{"formula": "Zr-Cr-Al compound ZrCrAl5", "sg": "P4/mmm, tetragonal", "xc": "r²SCAN", "perceptual lightness L*": 74, "CIELAB a*": 0.00, "b* (CIELAB color)": -1, "CIELAB chroma C*": 1}
{"formula": "Ta4Fe7Ge6", "sg": "Im-3m", "xc": "r²SCAN", "N(EF) including spin-orbit coupling [per eV per atom]": 0.43}